Calculated properties

Crystal, Space group, Theory, Unit cell volume (Z = 2) [Å³]
Fe5Co6Ge, Immm, PET-OMat-S (machine-learned potential), 278.5